According to r2SCAN, the (100) surface of Cu3 Li1 [Pm-3m] has a surface energy of 1.34 J/m2. At the r2SCAN level, the (051) surface of In1 Pt3 Sb2 Y3 [Imm2] shows a surface energy of 1.22 J/m2.